DFT results

r2SCAN with HSE06 band edges predicts that N on O's site in tetragonal BaO2 (I4/mmm) (in equilibrium with the phases into which the crystal would decompose) has a defect formation energy E^f for a mid-gap Fermi level of 2.20 eV.
SCAN+rVV10 gives AlMo (R-3m) an average volume per atom of 15.3 Å^3/atom.
PBEsol gives Ir3CuAl3 (R3m) (using the Ni3CuAl3 cell parameters) a calculated energy gap of 0.00 eV.
r2SCAN gives Ba2PtTiO6 (Fm-3m) (remark: without LO-TO splitting) an ω_max(Γ) of 746 cm^-1.
r2SCAN predicts that Zr3TaCo8 (R3m) has a net magnetization of 0.76 μ_B/atom.
r2SCAN predicts that LaRh2PdB (P4/mmm) has an interband contribution to ε2 at 3 eV of 15 and an interband contribution to ε2 at 5 eV of 11.
PET-OMat-S (machine-learned potential) predicts that CsHSb2MoO9 (P21/c) (remark: without LO-TO splitting) has an ω_max(Γ) of 2950 cm^-1.
HSE06 predicts that ZnCu6Si (P-6m2) has a calculated energy gap of 0.00 eV.
r2SCAN predicts that Cu2SnS2 (Pm) has a calculated energy gap of 0.69 eV.
r2SCAN predicts that Sr3Cu2Ge4 (C2/m) has an interband contribution to ε2 at 0.5 eV of 16, an interband contribution to ε2 at 0.75 eV of 20, an interband contribution to ε2 at 1 eV of 13, an interband contribution to ε2 at 1.25 eV of 11, an interband contribution to ε2 at 1.5 eV of 9.6 and an interband contribution to ε2 at 2 eV of 13.
MACE-MPA-0 (machine-learned potential) predicts that TiAgCoCu (Pmmm) (remark: doubtful: it relaxed to a cell whose proportions differ from the given one's by over 8%) has a formation enthalpy of 0.05 eV per atom.
r2SCAN with HSE06 band edges predicts that Be substituting for B (Be_B) in BaGa(BO3)F2 (P63/m) (defect formation energy minimized over growth conditions) has a defect formation energy E^f for a mid-gap Fermi level of 1.04 eV.